Simulation summary

Q: What does GFN1-xTB (tight binding) give for Al4P2AsSb in Amm2?
A: The cell volume V is 355.4 Å³, the number of formula units Z is 2 and the volume per atom is 22.21 Å³.

Q: What does HSE06 give for Ba₃Al₄O₉ in P6₃22, #182?
A: The volume of the conventional unit cell (Z = 2) is 529.6 Å³.

Q: What does r²SCAN give for Be₄S₃O in P4̄3m, #215?
A: The unit cell volume (Z = 1) is 97.94 Å³ and the volume per atom is 12.24 Å³.

Q: What does HISS give for VCoGe2 in P4/nmm?
A: The cell volume is 104.9 Å³ and the number of formula units Z is 2.

Task: estimate the EAM (force field) result for Ti₃Pd in Pm3̄n, #223.
Answer: conventional cell volume 140.5 Å³, number of atoms in the cell 8 and volume per atom 17.56 Å³

Q: What does r²SCAN+rVV10 give for Cs₂Hg₃Te₄ in Ibam, #72?
A: The volume of the conventional unit cell is 1373 Å³ and the number of atoms in the cell is 36.

Task: estimate the r²SCAN result for Cs₃MnH₆ in Fm3̄m, #225.
Answer: conventional cell volume (40 atoms) 801.6 Å³ and volume per atom 20.04 Å³

Q: What does OFR2 give for Sn₄As₃ in R3̄m, #166?
A: The unit cell volume (hexagonal axes, 21 atoms) is 517.4 Å³.

Q: What does r²SCAN+rVV10 give for CsCl-type FeCo?
A: The cell volume V (2 atoms) is 22.64 Å³ and the volume per atom is 11.32 Å³.

Task: estimate the r²SCAN result for RbYO₂ in P6₃/mmc, #194.
Answer: cell volume V (8 atoms) 136.6 Å³

Task: estimate the r²SCAN+D3(BJ) result for SbI₃Br₂Cl₆ in P1̄, #2.
Answer: cell volume V (Z = 1) 401.3 Å³

Task: estimate the PBEsol result for MoNiSi in F4̄3m, #216.
Answer: unit cell volume (Z = 4) 170.1 Å³ and volume per atom 14.17 Å³

Task: estimate the MS1 result for Lu₂C₃N₆ in C2/m, #12.
Answer: volume of the unit cell (Z = 2) 267.2 Å³ and volume per atom 12.14 Å³

Task: estimate the PBEsol result for CaHOAt in C2/m.
Answer: volume of the unit cell (16 atoms) 344.1 Å³ and volume per atom 21.51 Å³

Task: estimate the r²SCAN+rVV10 result for Ba₃Zr₂S₇ in C2, #5.
Answer: unit cell volume (Z = 6) 1909 Å³ and volume per atom 26.52 Å³

Q: What does r²SCAN+rVV10 give for Cs₂AgAsCl₆ in Amm2, #38?
A: The unit-cell volume is 581.4 Å³, the number of atoms in the cell is 20 and the volume per atom is 29.07 Å³.

Q: What does HSE06 give for Hf₂SiN in P6₃/mmc, #194?
A: The unit cell volume (8 atoms) is 118.0 Å³.

Task: estimate the r²SCAN result for DyTi2Ga4 in I4/mmm.
Answer: unit-cell volume 246.5 Å³ and number of atoms in the cell 14

Q: What does PBEsol+D3(BJ) give for Zn₅STe₄ in I4̄, #82?
A: The unit cell volume is 498.8 Å³ and the number of formula units Z is 2.

Task: estimate the r²SCAN+rVV10 result for HfZr₂O₅Te in Pmmn, #59.
Answer: cell volume (18 atoms) 248.9 Å³

Task: estimate the HSE06 result for KNaZnO2 in C2/c.
Answer: cell volume V 302.7 Å³ and number of formula units Z 4

Task: estimate the r²SCAN result for Pb₅HgTe₆ in C2/m, #12.
Answer: conventional cell volume (24 atoms) 812.3 Å³

Q: What does HSE06 give for VZn₈ in I4/mmm, #139?
A: The volume of the conventional unit cell is 266.7 Å³, the number of atoms in the cell is 18 and the volume per atom is 14.81 Å³.

Q: What does EAM (force field) give for CoNiCu2 in Pmm2?
A: The conventional cell volume (Z = 1) is 46.00 Å³ and the volume per atom is 11.50 Å³.

Task: estimate the GFN1-xTB (tight binding) result for Ga₂Al₂NAs₃ in R3m, #160.
Answer: volume of the unit cell (hexagonal axes, 24 atoms) 482.8 Å³

Task: estimate the r²SCAN+rVV10 result for Cu2MgSiSe3S in Cm.
Answer: cell volume V (Z = 2) 332.5 Å³ and volume per atom 20.78 Å³

Q: What does HSEsol give for Nb₃CrAl₂C₂ in P3m1, #156?
A: The cell volume is 106.1 Å³ and the number of atoms in the cell is 8.

Q: What does PBEsol give for SrMgCu₂Si₂ in P3̄m1, #164?
A: The volume of the conventional unit cell (Z = 1) is 107.0 Å³.

Task: estimate the r²SCAN+rVV10 result for NaAgBi in P4/nmm, #129.
Answer: volume of the unit cell (Z = 2) 152.5 Å³

Q: What does PET-OMat-S (machine-learned potential) give for InGaAl₂SbAs₃ in Pm, #6?
A: The volume of the conventional unit cell (8 atoms) is 213.0 Å³.

Q: What does HSE06 give for Ag₂InBS₄ in I4̄, #82?
A: The volume of the unit cell is 324.9 Å³ and the number of formula units Z is 2.

Q: What does PET-OMAD-S (machine-learned potential) give for In2SbN in P-4m2?
A: The unit-cell volume is 94.47 Å³ and the number of atoms in the cell is 4.